Calculated properties

| Crystal | Symmetry | System | Method | Remark | Result | expt. |
|---|---|---|---|---|---|---|
| triclinic C16H18N2O3S | P-1 | - | r2SCAN+rVV10 | - | N 2p orbital occupancy per atom 3.1; DOS-weighted average of E − E_VBM over occupied N 2p states -4.84 eV; S 3p orbital occupancy per atom 3.9; DOS-weighted average of E − E_VBM over occupied S 3p states -2.73 eV | - |
| rhombohedral Hf5Ga2C3 | R-3m | - | DFT-r2SCAN | without LO-TO splitting | top zone-centre optical mode 623 cm⁻¹ | - |
| tetragonal Ca2Rh5Ga2Si | P4/mbm | - | DFT-r2SCAN | - | ε_2 at 3 eV excluding the intraband (Drude) term 11; ε_2 at 5 eV excluding the intraband (Drude) term 8.2 | - |
| cubic Y2O3 | Ia-3 | Si dopant on an Y site adjacent to an Al dopant on an Y site (Si_Y–Al_Y) | DFT-r2SCAN | the host may rearrange around Al_Y–Si_Y(+3) | (2+/3+) triple donor level above the valence band -0.10 eV | - |
| delafossite YbAgO2 | - | - | DFT-r2SCAN | - | compression modulus 119 GPa | - |
| tetragonal YCu4P3 | P4/mmm | - | DFT-r2SCAN | - | bare plasma frequency ω_pl 3.21 eV; RMS Fermi velocity 6.17 ×10⁵ m/s; bulk resistivity × electron mean free path 30.8 ×10⁻¹⁶ Ω m²; lowest plasma frequency ω_p 2.96 eV; plasma frequency along the direction where it is highest 3.33 eV; figure of merit ρλ along the optimal transport axis 29.7 ×10⁻¹⁶ Ω m² | - |
| HfNCl on BiITe | - | - | r2SCAN+rVV10 with HSE06 band edges | this method failed a lab check: barrier for holes | VBO (BiITe relative to HfNCl) 1.704 eV | - |
| C8H12CuN4O6V2 | P21/c | - | r2SCAN+rVV10 | - | energy separation between the spin-up and spin-down valence band maxima 0.12 eV; opposite-spin conduction band edge above the CBM 0.28 eV | - |
| monoclinic Sr5CaO6 | C2/m | - | DFT-r2SCAN | - | total (electronic + ionic) dielectric constant 18 | - |
| tetragonal ScCo4Sn6 | I-42m | - | DFT-r2SCAN | - | V_zz at the Sc nucleus 2.25 ×10²¹ V/m²; Sc-site field-gradient asymmetry parameter 0.00; magnitude of the Sc quadrupole coupling constant 12.0 MHz; Sc NQR frequency ν_NQR (highest line) 2.56 MHz; V_zz at the Co nucleus -1.76 ×10²¹ V/m²; Co-site field-gradient asymmetry parameter 0.10 | - |
| orthorhombic CeCd3As3 | Cmcm | - | r2SCAN+rVV10 shifted to the HSE06 gap | - | long-wavelength refractive index 3.53; ε_inf 12.4; refractive index at 589 nm 4.43; birefringence in the long-wavelength limit 0.232; 589 nm birefringence 0.071; direct absorption onset at α = 1 μm⁻¹ 1.18 eV | - |
| monoclinic Ba2SrUO6 | P2_1/c | T/K = 300 | DFT-r2SCAN | - | κ_L,a 1.8 W m-1 K-1; lattice thermal conductivity along [010] 1.6 W m-1 K-1; lattice thermal conductivity along the c axis 1.8 W m-1 K-1 | - |
| Ce2MgSi2 | P4/mbm | - | DFT-r2SCAN | - | V_zz at the Mg nucleus -0.11 ×10²¹ V/m²; Mg-site field-gradient asymmetry parameter 0.17; magnitude of the Mg quadrupole coupling constant 0.529 MHz; Mg NQR frequency ν_NQR (highest line) 0.158 MHz; V_zz at the Si nucleus -2.94 ×10²¹ V/m²; Si-site field-gradient asymmetry parameter 0.51 | - |
| KCu2InF8 | I422 | - | r2SCAN+U | - | In 5p orbital occupancy per atom 0.5; DOS-weighted average of E − E_VBM over occupied In 5p states -3.33 eV; F 2p orbital occupancy per atom 5.7; DOS-weighted average of E − E_VBM over occupied F 2p states -2.06 eV | - |
| Si(110) contacted by ErSi, with Te segregated at the interface | - | - | DFT-r2SCAN | - | interfacial energy per unit area (γ_int) 0.91 J/m² | - |
| Hf2ZrNi4Sb4 | I-42m | at 600 K | DFT-r2SCAN | - | lattice thermal conductivity (k_L) 4.1 W m-1 K-1; lattice thermal conductivity κ_pure of isotopically pure material 4.2 W m-1 K-1; lattice thermal conductivity at a crystallite size of 100 nm 2.8 W m-1 K-1; thermal diffusivity α (lattice only) 2.0 mm²/s; volumetric heat capacity at constant volume 2.05 MJ/(m³ K); heat-capacity-weighted relative anharmonic linewidth (% of phonon frequency) 1.6 | - |
| Y16.2Al14.5Hf11.9O32.1N25.2 glass | - | - | r2SCAN+rVV10 | a learned potential made the glass | dielectric constant (electronic part) 4.78; static dielectric constant 19.1 | - |
| non-crystalline W-Ni-P-Ta (25 at.% Ni, 25 at.% P and 20 at.% Ta, balance W) | - | - | DFT-r2SCAN | a learned potential made the glass | harmonic lattice specific heat C_V at 100 K 0.127 J g⁻¹ K⁻¹; harmonic lattice specific heat C_V at 150 K 0.162 J g⁻¹ K⁻¹; harmonic lattice specific heat C_V at 200 K 0.182 J g⁻¹ K⁻¹; harmonic lattice specific heat C_V at 250 K 0.194 J g⁻¹ K⁻¹; harmonic lattice specific heat C_V at 300 K 0.201 J g⁻¹ K⁻¹; harmonic lattice specific heat C_V at 400 K 0.208 J g⁻¹ K⁻¹ | - |
| La2Pd3AgAl4 | P-4m2 | - | DFT-r2SCAN | - | V_zz at the La nucleus 6.20 ×10²¹ V/m²; La-site field-gradient asymmetry parameter 0.08; magnitude of the La quadrupole coupling constant 30.9 MHz; La NQR frequency ν_NQR (highest line) 6.61 MHz; V_zz at the Ag nucleus 2.45 ×10²¹ V/m²; Ag-site field-gradient asymmetry parameter 0.00 | - |
| orthorhombic LaCoRu | Imma | - | DFT-r2SCAN | - | real dielectric function ε_1(633 nm) 0.98; imaginary part of the dielectric function at 633 nm 31 | - |
| trigonal Zr2C | P-3m1 | at the lattice parameters of Ti2C | DFT-PBEsol | - | D(E) averaged from about 0.2 eV below to about 0.2 eV above E_F 0.706 states/eV per atom; avg. Fermi velocity v_F 3.981 10⁵ m/s | - |
| anatase TiO2 | - | +0.75% [100] uniaxial strain | DFT-PBEsol | - | lowest zone-center optical phonon frequency (negative if imaginary) 122.6 cm⁻¹; one-third of the trace of the high-frequency dielectric tensor 6.671; direction-averaged n(0) 2.583 | unstrained TiO2 (anatase, I41/amd): electronic permittivity 6.25 (single crystal, from square of refractive index), refractive index 2.52 (mean index) |
| tetragonal BiCuOTe | P4/nmm | - | DFT-HSE06 | - | theoretical E_gap 0.4 eV | band gap 0.4 eV (approximate value) |
| SrAl4 | I4/mmm | dilute W solute | DFT-r2SCAN | it replaces Al | solution energy referenced to the solute chemical potential at saturation 1.26 eV; solute misfit volume -5.1 Å³ per solute atom; E_bind of the solute with its most strongly bound neighboring vacancy -0.49 eV | - |